First-principles data

| Formula | Symmetry | Functional | Result |
|---|---|---|---|
| Ba2LiCu | P4/mmm | MS1 | cell volume 143.1 Å³; number of formula units Z 1 |
| CdLi2MgP2 | P-4m2, No. 115 | PET-MAD-S 1.6+D3(BJ) (machine-learned potential) | volume of the conventional unit cell 107.7 Å³; number of atoms in the cell 6 |
| CTiV | Pmn2_1, No. 31 | DFT (PBEsol) | cell volume (6 atoms) 70.63 Å³ |
| Nb3N2 | R-3m | PET-MAD-S 1.6 (machine-learned potential) | volume of the unit cell (hexagonal axes, 15 atoms) 188.5 Å³ |